Computed values

| crystal | symmetry | system | method | remark | result |
|---|---|---|---|---|---|
| Ag1 K1 Se1 | P4/nmm, No. 129 | - | r2SCAN+SOC | The undoped crystal's own electrons and holes change the coefficient by 10 μV/K or more up to 10¹⁸ per cm³ at 900 K, and the second set's often at heavier doping and lower temperature too. Those values hang on the gap, and on giving electrons and holes the same relaxation time. r2SCAN usually makes a gap too narrow. HSE06 gives these bands a gap of 1.34 eV | undoped Seebeck coefficient at 600 K in the density-of-states scattering model -750 μV/K; undoped Seebeck coefficient at 900 K in the density-of-states scattering model -500 μV/K |
| Co2NiGa2 | I4/mmm | - | r2SCAN+rVV10 | - | largest atomic magnetic moment 1.66 Bohr magnetons; saturation magnetisation μ_0M_s 0.63 T; modulus of the electron spin polarization P(E_F) 53 %; energy change from FM to the most stable non-FM ordering 17 meV per magnetic atom |
| Cu2 Mg1 S2 Se2 Si1(110) surface | Fmm2, No. 42 | film 8.3 angstroms in thickness | GGA-PBEsol | - | surface IP 5.3 eV |
| Sr0.25Ba0.75WO4 | I41/a | random alloy | HSE06 | - | calculated E_g^SOC 6.24 eV; calculated smallest direct gap 6.31 eV; calculated bandgap bowing coefficient b 0.07 eV |